Computed values

r2SCAN+rVV10 run on rhombohedral AgY2Te [R-3m] finished: unit cell volume (hexagonal axes, Z = 3) = 333.5 Å³
r²SCAN run on tetragonal AuCsF4 [I4/mcm] finished: unit cell volume = 518.4 Å³, number of formula units Z = 4
MACE-MPA-0 (machine-learned potential) run on cubic AlB3N4 [P-43m] finished: unit cell volume = 56.41 Å³, number of formula units Z = 1
r²SCAN run on tetragonal CuIr2Rh9 [P4/mmm] finished: unit cell volume (12 atoms) = 163.9 Å³
r²SCAN run on monoclinic IrCa2TlO6 [C2/m] finished: unit cell volume = 251.8 Å³, number of atoms in the cell = 20
DFT-LDA run on tetragonal TaCa2O4 [I4/mmm] finished: unit cell volume = 181.4 Å³, number of atoms in the cell = 14
r²SCAN run on trigonal Ge5Si [P-3m1] finished: unit cell volume (12 atoms) = 267.6 Å³
GGA-PBEsol run on orthorhombic Al4N3Sb [Pmm2] finished: unit cell volume = 107.3 Å³, number of formula units Z = 1
GGA-PBEsol run on orthorhombic InAg [Imma] finished: unit cell volume (Z = 8) = 322.9 Å³
GGA-PBE run on tetragonal ScLaSrO4 [I4mm] finished: unit cell volume = 208.7 Å³, number of atoms in the cell = 14
PET-OMat-S+D3(BJ) (machine-learned potential) run on hexagonal In2ZnS4 [P-3m1] finished: unit cell volume (Z = 2) = 324.8 Å³
r2SCAN+D3(BJ) run on CsZnCdBO3Cl2 [R3] finished: unit cell volume (hexagonal axes, Z = 3) = 664.1 Å³
PET-OMAD-S (machine-learned potential) run on monoclinic WHfN2 [C2/m] finished: unit cell volume (24 atoms) = 259.8 Å³
r²SCAN run on orthorhombic Cr2B [Fddd] finished: unit cell volume (Z = 16) = 442.1 Å³, volume per atom = 9.210 Å³
MACE-MPA-0 (machine-learned potential) run on MgMnNi4Au2N2 [I4/mmm] (remark: not the ground state) finished: unit cell volume = 240.2 Å³, number of formula units Z = 2, volume per atom = 12.01 Å³
MACE-MPA-0 (machine-learned potential) run on Zr4PtZn [C2/m] finished: unit cell volume = 242.0 Å³, number of formula units Z = 2